Calculated properties

Compound, Symmetry, Method, Result
PrNiGa, P4/nmm, DFT (r2SCAN), unit cell volume (6 atoms) 123.3 Å³
Sc4Co, I4/m, DFT (r2SCAN), unit cell volume (10 atoms) 212.4 Å³; volume per atom 21.24 Å³
Rh3Ru4Ti, Pmm2, PET-OMat-S (machine-learned potential), unit cell volume 112.5 Å³; number of formula units Z 1
KLi3H4Se4, P2, DFT-PBEsol, unit cell volume 241.3 Å³; number of atoms in the cell 12; volume per atom 20.11 Å³
KErW2O8, C2/c, DFT (r2SCAN), unit cell volume (Z = 4) 621.1 Å³; volume per atom 12.94 Å³
Sb2S3, P-1, rVV10, unit cell volume (Z = 4) 571.7 Å³; volume per atom 28.58 Å³
Sn2C, I-4m2, DFT (LDA), unit cell volume (12 atoms) 254.7 Å³
CsPbCl3, R3m, PET-OMat-S (machine-learned potential), unit cell volume (hexagonal axes) 565.7 Å³; number of formula units Z 3
Nb2Ru2CN, Pm, vdW-DF2, unit cell volume (6 atoms) 82.86 Å³
MgCd4Te5, Imm2, MACE-MPA-0 (machine-learned potential), unit cell volume 727.8 Å³; number of formula units Z 2
Si2CN4, Aea2, PET-OMat-S (machine-learned potential), unit cell volume 379.0 Å³; number of atoms in the cell 28; volume per atom 13.54 Å³
Pd2AgAu, Imma, DFT (r2SCAN), unit cell volume (Z = 4) 257.0 Å³; volume per atom 16.06 Å³
CrNi4, I4/m, DFT (r2SCAN), unit cell volume 104.9 Å³; number of atoms in the cell 10
Al2NP, P-3m1, DFT (LDA), unit cell volume (4 atoms) 45.63 Å³; volume per atom 11.41 Å³
ordered Si0.5Sn0.5, R-3m, PET-OMat-S (machine-learned potential), unit cell volume (hexagonal axes) 334.5 Å³; number of atoms in the cell 12
NaSr4GaAs2Te3, C2/c, r2SCAN+rVV10, unit cell volume 2764 Å³; number of formula units Z 8
ZnTaNO2, I4/mcm, mBEEF, unit cell volume 226.9 Å³; number of atoms in the cell 20; volume per atom 11.35 Å³
Y6NbO12, R-3, DFT (r2SCAN), "unit cell volume (hexagonal axes, 57 atoms) 771.2 Å³"
Zn3Ga2O6, R3m, PET-OMat-S (machine-learned potential), unit cell volume (hexagonal axes) 382.6 Å³; number of atoms in the cell 33
Na3LiGe4, Pnma, PET-OMat-S+D3(BJ) (machine-learned potential), unit cell volume 717.5 Å³; number of formula units Z 4
CdSiP2, I-42d, r2SCAN+D3(BJ)-ATM, unit cell volume 336.0 Å³; number of atoms in the cell 16; volume per atom 21.00 Å³
GaAlSSe2, Cc, hybrid DFT (HSE06), unit cell volume (20 atoms) 489.4 Å³
PtTl4, Im-3m, DFT-PBEsol, unit cell volume (10 atoms) 280.3 Å³; volume per atom 28.03 Å³
Co8Pt, I4/mmm, DFT-PBEsol, unit cell volume 197.5 Å³; number of atoms in the cell 18
Cu8In, I4/mmm, DFT (r2SCAN), unit cell volume (Z = 2) 225.2 Å³
GaSi5, Cmce, DFT (r2SCAN), unit cell volume 2906 Å³; number of formula units Z 24
Pt5Al6O12, P-62m, DFT (r2SCAN), unit cell volume 245.4 Å³; number of atoms in the cell 23
Sc2AgGeN4, P-6m2, DFT-PBE, unit cell volume 106.9 Å³; number of formula units Z 1; volume per atom 13.36 Å³
Zr5NiSn3, P63/mcm, DFT (r2SCAN), unit cell volume 378.9 Å³; number of atoms in the cell 18
ScGaO3, I4/mcm, DFT-PBEsol, unit cell volume 205.1 Å³; number of formula units Z 4
Sc3PbB, Pm-3m, DFT-PBEsol, unit cell volume 99.28 Å³; number of formula units Z 1; volume per atom 19.86 Å³
Zr2TiSiO8, Cmm2, rigid-ion Morse (force field), unit cell volume (24 atoms) 265.3 Å³